DFT results

Task: estimate the r²SCAN+rVV10 result for C8H6I2N2 (Pca2_1) (remark: doubtful: it includes the strain energy of another functional's geometry).
Answer: formation energy -0.04 eV per atom

Q: What does r²SCAN+rVV10 give for LiScI4 (C2/m)?
A: The formation energy is -1.40 eV per atom.